Simulation summary

orthorhombic potassium silanide (Pnma, No. 62) | HSE06+D3 | highest Γ-point phonon frequency without LO–TO splitting (HSE06): 2015 cm^-1 | HSE06-calculated ratio of the strongest infrared line's strength to the summed strength of all lines: 37 % | HSE06 I_IR of the most intense line: 1606 km/mol per formula unit | HSE06 total integrated infrared absorption intensity per unit volume: 59.48 km/mol per Å³ | strongest IR-active phonon frequency from the HSE06 hybrid functional: 1885 cm^-1